formula; space group; method; result
BaIn2Se4; Fddd; r2SCAN+rVV10; "minimum indium–selenium bond distance d_min 2.55 Å; minimum barium–selenium bond distance d_min 3.34 Å"
Ca5Pd4Pt; P4/mmm; r2SCAN; "minimum calcium–platinum bond distance d_min 3.00 Å; minimum calcium–palladium bond distance d_min 3.03 Å"